DFT results

Mg₂NiO₃ [C2/m], (1 0 1̄) slab, top layer Mg₂NiO₃, then Mg₂NiO₃
functional: r2SCAN+U
moment within spheres of topmost atoms (Ni): 1.68 μB

Sr2AlMoO6 [I4/mmm], (110) surface, ending in half a plane of Sr2O2 over AlMoO4 and Sr2O2
functional: r2SCAN+U
moment within spheres of topmost atoms (Mo): 0.46 μB

TaCo₄Ga₃ [I4/mmm], (1 0 1) slab, top layer half a plane of Ga, then Co, Ga, Co and Ta
functional: r²SCAN
moment within spheres of topmost atoms (Co): 1.54 μB

C₁₂H₁₀Eu₂O₁₆ [P1̄], (1 1̄ 0) slab, top layer H, then half a plane of O and H
functional: r2SCAN+rVV10
moment within spheres of topmost atoms (Eu): 6.02 μB

L12 FeNi₃, (1 1 1) slab, top layer FeNi₃, then FeNi₃
functional: r²SCAN
moment within spheres of topmost atoms (Fe): 3.23 μB
moment within spheres of topmost atoms (Ni): 0.83 μB

Ag₂FeSnS₄ [I4̄2m], (0 0 1) slab, top layer half a plane of Ag, then 2 S, pattern: 2 of 2 that end so
functional: r²SCAN
moment within spheres of topmost atoms (Fe): 3.30 μB

Ce3CI5 [P-1], (001) surface, ending in I over I and I
functional: r²SCAN
moment within spheres of topmost atoms (Ce): 1.16 μB

Ca2Co6P5 [I4/mmm], (103) surface, ending in half a plane of Co over half a plane of P, P, half a plane of Co and P
functional: r²SCAN
moment within spheres of topmost atoms (Co): 1.45 μB

URh₂Ge₂ [I4/mmm], (1 0 3) slab, top layer Rh, then Ge
functional: r²SCAN
moment within spheres of topmost atoms (U): 2.36 μB